Calculated properties

[HSE06] La2Mn2ThP2O4 (I4/mmm, No. 139): calculated smallest direct band-gap energy Eg,dir = 1.74 eV, ρ_calc = 6.49 g/cm^3, decomposition energy (negative if stable) = 8 meV/atom